With r²SCAN, we obtain for BiScTeO₆ [P-31c] a net moment of 0.00 μB/formula unit.

Calculations on NiPd₃ [P6₃/mmc] with PBEsol yield a net moment of 1.83 μB per formula unit.